Computed values

r²SCAN gives the (001) surface of AgCu2SbS4 (space group I-42m) a surface energy of 0.3 J/m².
r²SCAN gives the (1 5 1) face of Sc3MgIn (space group Cmcm, orthorhombic) a surface energy of 1.2 J/m².
r²SCAN+rVV10 predicts that the (1 1 0) face of K2PdBr4 (space group P4/mmm, tetragonal) (top layer half a plane of K, then Br) has a surface energy of 0.3 J/m².
r²SCAN+rVV10 predicts that the (101) surface of δ-GeS2 (space group I41/acd) (ending in S over S and Ge) has a surface energy of 0.6 J/m².
r²SCAN+rVV10 predicts that the (1 0 1) face of AgInTeSe (space group I212121, orthorhombic) has a surface energy of 0.4 J/m².
GGA-PBEsol predicts that the (1 0 0) face of Y4ScAs5 (space group I4/m, tetragonal) (film thickness 9.0 Å) has a surface energy of 1.1 J/m².
r²SCAN gives the (1 0 0) face of Li2SrSiSe4 (space group I-42m, tetragonal) a surface energy of 0.4 J/m².
r²SCAN predicts that the (0 0 1) face of Bi4Ta2O11 (space group P-1, triclinic) (top layer half a plane of O, then O) has a surface energy of 0.5 J/m².
r²SCAN+rVV10 predicts that the (10-11) face of La3ZnN (space group R-3c, rhombohedral) (top layer half a plane of N, then La) has a surface energy of 1.2 J/m².
MACE-MPA-0 (machine-learned potential) predicts that the (11-20) face of Ag3Cu (space group R-3m, rhombohedral) (film thickness 5.6 Å) has a surface energy of 0.9 J/m².
HSE gives the (0001) face of Ta2MoCo9 (space group P-3m1, trigonal) (film thickness 6.2 Å) (remark: doubtful: it includes the strain energy of another functional's geometry) a surface energy of 1.3 J/m².
r²SCAN gives the (110) surface of Mg5Ag9 (space group Pmma) a surface energy of 1.0 J/m².
r²SCAN+rVV10 gives the (0 1 0) face of BaSrSiS4 (space group P21/m, monoclinic) (top layer half a plane of S, then BaSrSiS2) a surface energy of 0.5 J/m².
r²SCAN+rVV10 predicts that the (10-10) surface of La3ZrSb5 (space group P63/mcm) (ending in La over Sb) has a surface energy of 0.8 J/m².
r²SCAN+rVV10 predicts that the (3 1 -2) face of KSbS2 (space group C2/c, monoclinic) has a surface energy of 0.3 J/m².
PET-MAD-S 1.6+D3(BJ) (machine-learned potential) predicts that the (0 1 0) face of AuGaS2 (space group Cc, monoclinic) (film thickness 4.2 Å) has a surface energy of 0.1 J/m².
vdW-DF-C09 predicts that the (101) surface of Ag4Cu (space group I4/m) (10.0 Å film) (remark: doubtful: it includes the strain energy of another functional's geometry) has a surface energy of 1.6 J/m².
HSE predicts that the (0 1 0) face of LaY4P5 (space group Immm, orthorhombic) (film thickness 11.4 Å) (remark: doubtful: it includes the strain energy of another functional's geometry) has a surface energy of 0.7 J/m².
r²SCAN gives the (1 1 1) face of B2 ScAl (top layer half a plane of Al, then Sc) a surface energy of 1.6 J/m².
GGA-PBEsol gives the (1 0 0) face of RbPO3 (space group P21/c, monoclinic) (film thickness 11.9 Å) a surface energy of 0.3 J/m².
r²SCAN predicts that the (1 1 1) face of MnGaGe (space group P4/nmm, tetragonal) (top layer GaGe, then 2 Mn) has a surface energy of 0.9 J/m².
r²SCAN gives the (2 0 1) face of Hf2Mo2C3 (space group C2/m, monoclinic) a surface energy of 2.3 J/m².
r²SCAN predicts that the (1 0 0) face of MgGaAl (space group Pnma, orthorhombic) has a surface energy of 0.8 J/m².
r²SCAN gives the (10-10) face of Sc3ZnAl3Ge2 (space group P-62m, hexagonal) (top layer Sc, then Ge) a surface energy of 1.2 J/m².
GGA-PBEsol predicts that the (1 1 0) face of YScAuAg (space group P4mm, tetragonal) (film thickness 7.3 Å) has a surface energy of 1.2 J/m².
r²SCAN predicts that the (10-2) surface of AgNi(SO4)2 (space group P-1) (ending in O over O) has a surface energy of 0.4 J/m².
r²SCAN predicts that the (101) surface of SmPt2Si2 (space group P4/nmm) (ending in half a plane of Sm over PtSi) has a surface energy of 1.5 J/m².
r²SCAN predicts that the (110) surface of A15 Ti3Ir (space group Pm-3n) has a surface energy of 2.2 J/m².
HSE gives the (1 1 0) face of In2Ti2O7 (space group C2/m, monoclinic) (film thickness 5.2 Å) a surface energy of 0.9 J/m².
r²SCAN gives the (1 0 1) face of CuGa2AsTe2 (space group I-4m2, tetragonal) (remark: may be polar) a surface energy of 0.5 J/m².
r²SCAN predicts that the (1 0 3) face of RaCdO2 (space group I4/mcm, tetragonal) has a surface energy of 0.6 J/m².
r²SCAN gives the (11-20) surface of VFeSb (space group P63/mmc) (6.5 Å film) (remark: doubtful) a surface energy of 0.8 J/m².